First-principles data

Fe–Si–B glass (57 at.% Fe, 11 at.% Si and 32 at.% B) by r2SCAN (remark: a learned potential made the glass) -> density 6.63 g/cm3
calcium vanadium oxide CaV3O6 (space group P4_2/nmc) by r²SCAN+U -> density 4.61 g/cm3, decomposition energy ΔEd (compound minus competing phases) 44 meV/atom, DOS at EF 0.14 per eV per atom
CuO (space group P42/mmc) by r2SCAN -> density 6.119 g/cm3, average nearest-neighbor distance 1.936 Å, a 2.901 Å, lattice parameter c 5.132 Å, Cu-site bond length averaged over the 4 nearest neighbours 1.936 Å [experiment: CuO (tenorite, C2/c): density 6.5 g/cm³]
yttrium niobium carbide YNb3C3 (space group P1) by r2SCAN -> density 6.87 g/cm3, decomposition energy ΔEd (compound minus competing phases) 13 meV/atom, cohesive energy 7.23 eV atom⁻¹, DOS at EF 0.29 per eV per atom
intermetallic Nb8ReWMo2 (space group C2/m) by PBEsol -> density 10.88 g/cm3, average nearest-neighbor distance 2.752 Å, a 9.068 Å, b-axis lattice constant 9.062 Å, lattice parameter c 5.349 Å, β (conventional cell) 115.0 deg
magnesium vanadium oxide MgV2O4 (space group I4_1/a) by r²SCAN+U -> density 4.22 g/cm3, decomposition energy ΔEd (compound minus competing phases) -32 meV/atom [experiment: MgV2O4 (spinel, Fd-3m): density 4.246 g/cm³ (X-ray density)]
strontium copper indium sulfide SrCuInS3 (space group Cmcm) by HSE06 -> density 4.807 g/cm3, average nearest-neighbor distance 2.504 Å, a 3.886 Å, b-axis lattice constant 12.77 Å, lattice parameter c 10.09 Å, In-site bond length averaged over the 6 nearest neighbours 2.662 Å
tantalum vanadium carbide Ta3V3C (space group Fd-3m) by r2SCAN -> density 11.79 g/cm3, decomposition energy ΔEd (compound minus competing phases) 22 meV/atom, cohesive energy 6.85 eV atom⁻¹, DOS at EF 0.85 per eV per atom
CsCuO2F4 (space group C2/m) by r²SCAN+rVV10 -> density 3.60 g/cm3, decomposition energy ΔEd (compound minus competing phases) 548 meV/atom, cohesive energy 2.92 eV atom⁻¹
GeTeSe (space group P3m1) by PBEsol -> density 6.545 g/cm3, average nearest-neighbor distance 2.753 Å, mean Te–neighbor distance (6 nearest neighbors) 2.963 Å, mean Se–neighbor distance (6 nearest neighbors) 2.915 Å [experiment: GeTeSe (β): density 5.2 g/cm³ (after shock compression)]
glassy MoB (atomic ratio Mo:B = 70:30) by r2SCAN (remark: a learned potential made the glass) -> density 9.001 g/cm3, average number of nearest neighbors per atom 11.977, average distance between bonded atoms 2.649 Å, formation energy -0.008 eV atom⁻¹
In–Ge–Se glass (12 at.% In, 17 at.% Ge and 71 at.% Se) by r²SCAN+rVV10 (remark: a learned potential made the glass) -> density 4.558 g/cm3, E 18.566 GPa, average number of nearest neighbors per atom 2.780, average distance between bonded atoms 2.485 Å, formation energy -0.252 eV atom⁻¹